Calculated properties

The point defect F(O) in monoclinic Na4 O8 Pt3 Ti1 (space group C2/m) (Wyckoff site 8j, x = 0.04, y = 0.26, z = 0.32, optimal growth conditions for forming the defect) was studied in r²SCAN with HSE06 band edges, where its formation energy ΔE_f with the Fermi level at the center of the bandgap equals 1.51 eV. Interstitial H in HgCdS2 (space group Pna21) (in the growth that favours it most) was studied in r²SCAN+rVV10 with HSE06 band edges, where its formation energy ΔE_f with the Fermi level at the center of the bandgap equals 0.70 eV.